Computed values

compound, symmetry, system, theory, remark, result
cubic HgCd3S4, P-43m, Cr(Cd), r²SCAN+rVV10 with HSE06 band edges, -, unpaired electron count at charge +2 2; unpaired electron count at charge +1 3; unpaired electron count at charge 0 4
tetragonal hafnium titanate, I41/a, Al(Hf), r²SCAN with HSE06 band edges, -, unpaired electron count at charge +1 0.00; unpaired electron count at charge 0 1; unpaired electron count at charge -1 0.00
CaSi2O5, P-1, "La on Ca's site, site 2i at 0.11 0.53 0.21", r²SCAN with HSE06 band edges, further charges may be stable, unpaired electron count at charge +1 0.00; unpaired electron count at charge 0 1
hexagonal Sr3(BO3)P, P63/mmc, P(B), r²SCAN with HSE06 band edges, further charges may be stable, unpaired electron count at charge +1 1; unpaired electron count at charge 0 0.00
8H-silicon carbide, -, "Al(Si), Wyckoff position 2b at (1/3, 2/3, 0.75)", r²SCAN with HSE06 band edges, further charges may be stable, unpaired electron count at charge 0 1; unpaired electron count at charge -1 0.00
Ca2V2O7, C2/m, Si on V's site, r²SCAN with HSE06 band edges, further charges may be stable, unpaired electron count at charge 0 1; unpaired electron count at charge -1 0.00
CaIn2F8, C2/m, interstitial F, r²SCAN with HSE06 band edges, -, unpaired electron count at charge +1 0.00; unpaired electron count at charge 0 1; unpaired electron count at charge -1 0.00
stannite CuZn2InSe4, -, Cu(Zn), r²SCAN with HSE06 band edges, -, unpaired electron count at charge 0 1; unpaired electron count at charge -1 0.00
monoclinic magnesium germanium nitride, Cm, "Li(Mg), position 2a, x/a = 0.25, y/b = 0, z/c = 0.75", r²SCAN with HSE06 band edges, further charges may be stable, unpaired electron count at charge 0 1; unpaired electron count at charge -1 0.00
triclinic niobium(V) oxide, P1, "C(O), position 1a, x/a = 0.44, y/b = 0.32, z/c = 0.56", r²SCAN with HSE06 band edges, -, unpaired electron count at charge +2 0.00; unpaired electron count at charge +1 1; unpaired electron count at charge 0 0.00; unpaired electron count at charge -1 1; unpaired electron count at charge -2 0.00
orthorhombic In4As3P, Pmm2, "As(In), position 1a, x/a = 0, y/b = 0, z/c = 0", r²SCAN+rVV10 with HSE06 band edges, further charges may be stable, unpaired electron count at charge +2 0.00; unpaired electron count at charge +1 1
orthorhombic RbCu2VS4, Ama2, "Mg(Cu), position 4a, x/a = 0, y/b = 0, z/c = 0.26", r²SCAN with HSE06 band edges, -, unpaired electron count at charge +1 0.00; unpaired electron count at charge 0 1
La4Bi2O9, P1, "N on O's site, site 1a at 0.82 0.83 0.17", r²SCAN with HSE06 band edges, -, unpaired electron count at charge +3 0.00; unpaired electron count at charge +2 1; unpaired electron count at charge +1 0.00; unpaired electron count at charge -1 0.00
ZnPdF6, R-3, F vacancy, r²SCAN with HSE06 band edges, -, unpaired electron count at charge +1 0.00; unpaired electron count at charge 0 1
monoclinic RbTaO3, C2/m, "V on Ta's site, site 4i at 0.26 0 0.7", r²SCAN with HSE06 band edges, further charges may be stable, unpaired electron count at charge +3 1; unpaired electron count at charge +1 1; unpaired electron count at charge 0 0.00; unpaired electron count at charge -1 1; unpaired electron count at charge -2 2
orthorhombic La3BO3N2, Pnma, Be(B), r²SCAN with HSE06 band edges, -, unpaired electron count at charge 0 1; unpaired electron count at charge -1 0.00
tetragonal MgCdSi2As4, I-4, Fe(Mg), r²SCAN with HSE06 band edges, -, unpaired electron count at charge +1 5; unpaired electron count at charge 0 4; unpaired electron count at charge -1 3
orthorhombic Ta2Pt3Se8, Pbam, "Ta(Pt), position 2a, x/a = 0, y/b = 0, z/c = 0", r²SCAN with HSE06 band edges, -, unpaired electron count at charge +3 0.00; unpaired electron count at charge +2 1; unpaired electron count at charge +1 0.00
2H-tungsten disulphide, -, Si(S), r²SCAN+rVV10 with HSE06 band edges, -, unpaired electron count at charge 0 2; unpaired electron count at charge -1 1; unpaired electron count at charge -2 0.00
sodalite-type Mg4P6N12S, -, As(S), r²SCAN with HSE06 band edges, -, unpaired electron count at charge +3 0.00; unpaired electron count at charge +1 2; unpaired electron count at charge 0 1; unpaired electron count at charge -1 0.00
hexagonal Al3BC3, P63cm, "C(B), Wyckoff position 4b at (1/3, 2/3, 0.26)", r²SCAN with HSE06 band edges, -, unpaired electron count at charge +1 0.00; unpaired electron count at charge 0 1
tetragonal CaMg3SiN4, I41/a, Vac(Si), r²SCAN with HSE06 band edges, further charges may be stable, unpaired electron count at charge -4 0.00
orthorhombic strontium hexafluorozirconate, Cmme, "S(F), Wyck. pos. 8m, x/a = 0, y/b = 0.08, z/c = 0.15", r²SCAN with HSE06 band edges, further charges may be stable, unpaired electron count at charge +3 0.00; unpaired electron count at charge +1 0.00; unpaired electron count at charge 0 1; unpaired electron count at charge -1 0.00
SnGeS3, P21/c, S on Sn's site, r²SCAN+rVV10 with HSE06 band edges, further charges may be stable, unpaired electron count at charge +2 0.00; unpaired electron count at charge +1 1; unpaired electron count at charge 0 0.00
monoclinic AsP, C2/m, Ge(P), r²SCAN+rVV10 with HSE06 band edges, further charges may be stable, unpaired electron count at charge +1 0.00; unpaired electron count at charge 0 1
hexagonal Cs2Ni3S4, P63/mmc, "Cl(S), on the 4e position, fractional coordinates 0, 0, 0.15", r²SCAN+rVV10 with HSE06 band edges, further charges may be stable, unpaired electron count at charge +1 0.00; unpaired electron count at charge 0 1; unpaired electron count at charge -1 0.00
monoclinic Au2(Se2O5)(SeO3)2, C2/c, Cu(i), r²SCAN with HSE06 band edges, further charges may be stable, unpaired electron count at charge +2 1; unpaired electron count at charge +1 0.00; unpaired electron count at charge 0 1
rhombohedral CdIn4As4Se, R3m, "Vac(In), position 3a, x/a = 0, y/b = 0, z/c = 0.6", r²SCAN+rVV10 with HSE06 band edges, further charges may be stable, unpaired electron count at charge -2 1
GeSc2Se4, "Fd-3m, cubic", Eu atom occupying a Sc lattice site, r²SCAN+rVV10 with HSE06 band edges, -, unpaired electron count at charge 0 6; unpaired electron count at charge -1 7
Ag2Ga2Se3S, C2, N on S's site, r²SCAN with HSE06 band edges, -, unpaired electron count at charge 0 1; unpaired electron count at charge -1 0.00
orthorhombic LaMg2NbN4, Pmn21, Eu(La), r²SCAN with HSE06 band edges, -, unpaired electron count at charge 0 6; unpaired electron count at charge -1 7
monoclinic SnSiSe3, P21/c, Al(Si), r²SCAN+rVV10 with HSE06 band edges, further charges may be stable, unpaired electron count at charge 0 1; unpaired electron count at charge -1 0.00